Ga2Te2Se (Cc)
functional: r2SCAN+rVV10
second-order elastic constant C11: 50.1 GPa
second-order elastic constant C12: 23.2 GPa
second-order elastic constant C13: 11.4 GPa
second-order elastic constant C22: 68.9 GPa
second-order elastic constant C23: 14.6 GPa
second-order elastic constant C33: 96.0 GPa

Pt2Ge3 (platinum germanide) (Pnma)
functional: r²SCAN
second-order elastic constant C44: 51.9 GPa
second-order elastic constant C55: 93.8 GPa
second-order elastic constant C66: 91.0 GPa

Ba2Ir2Ga2B (barium iridium gallium boride) (C2/m)
functional: r²SCAN
second-order elastic constant C46: 0.2 GPa

C12H8FeMoN2O4 (P21/m)
functional: r2SCAN+rVV10
second-order elastic constant C11: 43.1 GPa
second-order elastic constant C12: 9.6 GPa
second-order elastic constant C13: 18.8 GPa
second-order elastic constant C22: 43.5 GPa
second-order elastic constant C23: 8.0 GPa
second-order elastic constant C33: 38.2 GPa

MgMo2O4 (magnesium molybdenum oxide) (Cm)
functional: r2SCAN+U
second-order elastic constant C46: -12.3 GPa

Zr8C3O2 (C2/m)
functional: r²SCAN
second-order elastic constant C44: 96.8 GPa
second-order elastic constant C55: 83.7 GPa
second-order elastic constant C66: 96.5 GPa
second-order elastic constant C15: 12.7 GPa
second-order elastic constant C25: 18.9 GPa
second-order elastic constant C35: -14.9 GPa

Zn4MnTe5 (zinc manganese telluride) (Cm)
functional: r2SCAN+rVV10
second-order elastic constant C44: 25.9 GPa
second-order elastic constant C55: 21.8 GPa
second-order elastic constant C66: 16.5 GPa
second-order elastic constant C15: 2.5 GPa
second-order elastic constant C25: 5.8 GPa
second-order elastic constant C35: -8.2 GPa

Sc3Mg3PtSi2 (P-62m)
functional: r²SCAN
second-order elastic constant C11: 155 GPa
second-order elastic constant C12: 46.2 GPa
second-order elastic constant C13: 65.0 GPa
second-order elastic constant C33: 141 GPa
second-order elastic constant C44: 78.9 GPa

La2SbS5 (Pbam)
functional: r²SCAN
second-order elastic constant C44: 52.2 GPa
second-order elastic constant C55: 52.3 GPa
second-order elastic constant C66: 27.2 GPa

AgAsOS (P21)
functional: r²SCAN
second-order elastic constant C46: 4.7 GPa

CsK2Sc(PO4)2 (P-3m1)
functional: r²SCAN
second-order elastic constant C11: 168 GPa
second-order elastic constant C12: 48.5 GPa
second-order elastic constant C13: 44.2 GPa
second-order elastic constant C33: 70.7 GPa
second-order elastic constant C44: 36.8 GPa
second-order elastic constant C14: -9.9 GPa

ZnFeSnO4 (zinc iron tin oxide) (Imma)
functional: r2SCAN+U
second-order elastic constant C11: 221 GPa
second-order elastic constant C12: 92.2 GPa
second-order elastic constant C13: 124 GPa
second-order elastic constant C22: 311 GPa
second-order elastic constant C23: 130 GPa
second-order elastic constant C33: 223 GPa